{"formula": "ZnAu₂GeS₂Se₂", "sg": "C2", "xc": "r²SCAN+D3(BJ)", "remark": "doubtful: it includes the strain energy of another functional's geometry", "formation energy per atom [eV atom⁻¹]": -0.38}
{"formula": "RbFeCrF₆", "sg": "C2", "xc": "r²SCAN+U", "formation energy per atom [eV atom⁻¹]": -2.90}
{"formula": "Y₃PdAl₅", "sg": "P-62m", "xc": "r²SCAN", "formation energy per atom [eV atom⁻¹]": -0.71}
{"formula": "Pb₇S₅Se₂", "sg": "R3m", "xc": "PET-OMAD-S (machine-learned potential)", "formation energy per atom [eV atom⁻¹]": -0.40}
{"formula": "Ta₄TiPt₃", "sg": "Cmmm", "xc": "LAK", "remark": "doubtful: it includes the strain energy of another functional's geometry", "formation energy per atom [eV atom⁻¹]": -0.53}
{"formula": "MnAu₂", "sg": "C2/m", "xc": "GGA-PBEsol", "formation energy per atom [eV atom⁻¹]": -0.01}
{"formula": "V2Se3", "sg": "C2/c", "xc": "r²SCAN", "formation energy per atom [eV atom⁻¹]": -0.98}
{"formula": "BaAsBS4", "sg": "C2/m", "xc": "WC", "remark": "doubtful: it includes the strain energy of another functional's geometry", "formation energy per atom [eV atom⁻¹]": -0.94}
{"formula": "SeO₂", "sg": "P6₃/m", "xc": "r²SCAN+rVV10", "formation energy per atom [eV atom⁻¹]": -0.71, "observed": "SeO2 (P42/mbc): formation enthalpy = -53.9 kcal/mol (298 K)"}
{"formula": "Tl₂CdZnF₆", "sg": "P2/c", "xc": "r²SCAN+rVV10", "formation energy per atom [eV atom⁻¹]": -2.26}
{"formula": "Fe₃Ni", "sg": "I4/mmm", "xc": "r²SCAN", "formation energy per atom [eV atom⁻¹]": 0.01}
{"formula": "TaMoCN", "sg": "Pmm2", "xc": "r²SCAN", "formation energy per atom [eV atom⁻¹]": -0.73}
{"formula": "CsI₂Br", "sg": "Pnma", "xc": "r²SCAN+rVV10", "formation energy per atom [eV atom⁻¹]": -1.06}
{"formula": "MgIrRuMnC", "sg": "Pmmm", "xc": "HSE", "remark": "not the ground state", "formation energy per atom [eV atom⁻¹]": -0.17}
{"formula": "Pt₂NbGe₂", "sg": "I4/mmm", "xc": "r²SCAN", "formation energy per atom [eV atom⁻¹]": -0.11}
{"formula": "C₆H₆CaCl₂N₂O", "sg": "Pc", "xc": "r²SCAN+rVV10", "formation energy per atom [eV atom⁻¹]": -0.64}
{"formula": "Li2O", "sg": "Fm-3m", "xc": "GGA-PBEsol", "formation energy per atom [eV atom⁻¹]": -1.87, "observed": "formation enthalpy = -143.1 kcal/mol (298.15 K)"}
{"formula": "A15 Nb₃Ge", "xc": "PET-OMat-S (machine-learned potential)", "formation energy per atom [eV atom⁻¹]": -0.29}
{"formula": "Ca₂MnCrO₆", "sg": "P-1", "xc": "r²SCAN+U", "formation energy per atom [eV atom⁻¹]": -2.59}
{"formula": "As₂S₃", "sg": "C2/m", "xc": "r²SCAN+rVV10", "formation energy per atom [eV atom⁻¹]": -0.11, "observed": "As2S3 (orpiment, P21/c): formation enthalpy = -22.156 kcal/mol (298 K)"}
{"formula": "BaPdAs", "sg": "P63/mmc", "xc": "r²SCAN+rVV10", "formation energy per atom [eV atom⁻¹]": -1.07}
{"formula": "MgBeSi₂P₄", "sg": "I-4", "xc": "r²SCAN", "formation energy per atom [eV atom⁻¹]": -0.44}
{"formula": "Sc₂Ti₂C₃", "sg": "R-3m", "xc": "r²SCAN", "formation energy per atom [eV atom⁻¹]": -0.78}
{"formula": "SO₂Cl₂", "sg": "Fdd2", "xc": "r²SCAN+D3(BJ)", "formation energy per atom [eV atom⁻¹]": -0.89}
{"formula": "Sr₈Ag₂Si", "sg": "Cm", "xc": "r²SCAN", "formation energy per atom [eV atom⁻¹]": -0.13}
{"formula": "Sc₄Mg₃Cu", "sg": "P4/mmm", "xc": "r²SCAN", "formation energy per atom [eV atom⁻¹]": -0.08}
{"formula": "ZrNbRu₂Co₂", "sg": "Imm2", "xc": "r²SCAN", "formation energy per atom [eV atom⁻¹]": -0.14}
{"formula": "Ca₃SrNb₂O₉", "sg": "P-3m1", "xc": "r²SCAN+D3(BJ)", "formation energy per atom [eV atom⁻¹]": -3.07}
{"formula": "Mg₀.₇₅Cr₀.₂₅S", "sg": "Fm-3m", "case": "random alloy", "xc": "r²SCAN", "formation energy per atom [eV atom⁻¹]": -1.44}
{"formula": "Pb₂Zn₃Se₄Te", "sg": "R3m", "xc": "GGA-PBEsol", "formation energy per atom [eV atom⁻¹]": -0.44}
{"formula": "Ca₇Nb₈O₂₄", "sg": "Pm", "xc": "r²SCAN", "formation energy per atom [eV atom⁻¹]": -3.08}
{"formula": "Pb₃Sn₂S₂Se₃", "sg": "R3m", "xc": "rev-vdW-DF2", "formation energy per atom [eV atom⁻¹]": -0.57}